Calculated properties

Formula, Space group, Method, Result
Lu4O5, Cc, DFT-r2SCAN, cell volume V (72 atoms) 1117 Å³
GaBP2, P3m1, DFT (LDA), cell volume V (4 atoms) 61.20 Å³; volume per atom 15.30 Å³
C1 Hf1 N2 Ti2, I4/mmm, vdW-DF-cx, cell volume V 126.2 Å³; number of formula units Z 2; volume per atom 10.52 Å³
Cr1 Ru1 Ti2, Fm3̄m, TM, cell volume V (Z = 4) 228.2 Å³
B1 lithium chloride, -, DFT-PBEsol, cell volume V (Z = 4) 129.8 Å³
Nb3Rh, Pm-3n, DFT-PBEsol, cell volume V 132.9 Å³; number of atoms in the cell 8
Cu2FeGeS4, P-4m2, DFT-r2SCAN, cell volume V (8 atoms) 150.8 Å³; volume per atom 18.85 Å³
Cu2 V1, P6/mmm, DFT-r2SCAN, cell volume V 35.83 Å³; number of atoms in the cell 3
SiGe5, Imm2, DFT-r2SCAN, cell volume V 267.7 Å³; number of atoms in the cell 12
C3 Fe2 Ge1 Ta2 Ti1, P4/mmm, DFT-r2SCAN, cell volume V (9 atoms) 102.9 Å³
Ag1 Ca4 Ga1, C2/c, DFT-r2SCAN, cell volume V (Z = 4) 764.4 Å³; volume per atom 31.85 Å³
B2 ScPt, Pm3̄m, DFT-PBE, cell volume V (2 atoms) 36.07 Å³
Al1 Li1 Zn1, P4mm, SevenNet-0 (machine-learned potential), cell volume V 51.99 Å³; number of formula units Z 1
Hf1 N1 V2, P4/nmm, DFT-HSE06, cell volume V 101.0 Å³; number of atoms in the cell 8; volume per atom 12.63 Å³
B1 K1 O6 Si2, I4₁/a, r²SCAN+rVV10, cell volume V (160 atoms) 1982 Å³; volume per atom 12.39 Å³
Al2 C4 Nb3 Ti3, P3̄m1, PET-OMAD-S (machine-learned potential), cell volume V 154.1 Å³; number of atoms in the cell 12
Mn2 Ni1 O9 Sr3, P3̄m1, DFT-r2SCAN, cell volume V 164.5 Å³; number of formula units Z 1
Ca2 O4 Pt1, Pbam, DFT-HSE06, cell volume V 174.9 Å³; number of formula units Z 2
F11 Ni2 Rb7, I4/mmm, r²SCAN+U, cell volume V 731.2 Å³; number of atoms in the cell 40
Cl6 Li2 Os1, R3̄, r²SCAN+D3(BJ), "cell volume V (hexagonal axes, Z = 3) 562.3 Å³"
Ta4AuSiC2, P-6m2, MACE-MPA-0 (machine-learned potential), cell volume V 114.2 Å³; number of atoms in the cell 8
La5Cr5O14, C2/c, r²SCAN+U, cell volume V 1174 Å³; number of atoms in the cell 96; volume per atom 12.23 Å³
ordered CuIn₀.₅Ga₀.₅O₂, P3̄m1, DFT-PBEsol, cell volume V 97.71 Å³; number of atoms in the cell 8
In2AlSb3, I-4m2, MACE-MPA-0 (machine-learned potential), cell volume V 406.1 Å³; number of atoms in the cell 12
C4 Nb3 W1, Pm3̄m, PET-MAD-S 1.6 (machine-learned potential), cell volume V (Z = 1) 88.70 Å³
Mn2FeCoNi2, P3m1, SevenNet-l3i5 (machine-learned potential), cell volume V 69.36 Å³; number of formula units Z 1
TlCd, P4/mmm, DFT-PBEsol, cell volume V (2 atoms) 50.33 Å³; volume per atom 25.17 Å³
Pt2 Ru1 Si5 Ti1, P3m1, DFT-PBEsol, cell volume V (Z = 1) 142.6 Å³
Bi1 Ho1 In2 O6, Pmc2₁, DFT-r2SCAN, cell volume V 264.6 Å³; number of atoms in the cell 20
Al3 Co6 Ta1 Ti2, Pmm2, MACE-MPA-0 (machine-learned potential), cell volume V 153.3 Å³; number of atoms in the cell 12; volume per atom 12.77 Å³
ZrVS4, Pc, DFT-r2SCAN, cell volume V (12 atoms) 229.3 Å³
CuGa2AsS2, I-4m2, HISS, cell volume V 239.2 Å³; number of formula units Z 2